First-principles data

cubic Ga3Sn in Fm-3m, cubic by r²SCAN => formation energy from the elements 0.22 eV atom⁻¹
monoclinic Ti(SO4)(OH)2 in P21/c, monoclinic by r²SCAN => formation energy from the elements -1.80 eV atom⁻¹
tetragonal PdSi2 in I4/mcm, tetragonal by DFT-LDA => formation energy from the elements -0.22 eV atom⁻¹
monoclinic Ca3Bi3As2PS3 in Cm, monoclinic by PET-MAD-S 1.6 (machine-learned potential) => formation energy from the elements -1.07 eV atom⁻¹
monoclinic Ba4ZnCdAs2Sb2 in Cm, monoclinic by GGA-PBEsol => formation energy from the elements -0.91 eV atom⁻¹
Mg3HfRh8 in P3m1 by GGA-PBEsol => formation energy from the elements -0.37 eV atom⁻¹
orthorhombic Cs2Ag2HfS4 in C222, orthorhombic by HSE => formation energy from the elements -1.18 eV atom⁻¹
orthorhombic Cd4AsSe2I in Ama2, orthorhombic by r²SCAN => formation energy from the elements -0.58 eV atom⁻¹
C40 VSi2 by revPBE+D3 => formation energy from the elements -0.72 eV atom⁻¹; vs experimental value: formation enthalpy -30 kcal/mol, or -0.434 eV/atom (298 K)
tetragonal LaNi2GeSb in P4/nmm, tetragonal by OFR2 (remark: doubtful: it includes the strain energy of another functional's geometry) => formation energy from the elements -0.77 eV atom⁻¹
ScHf5Zn6 in Immm by r²SCAN => formation energy from the elements -0.25 eV atom⁻¹
trigonal Gd3As2Te in P-3m1, trigonal by r²SCAN => formation energy from the elements -1.75 eV atom⁻¹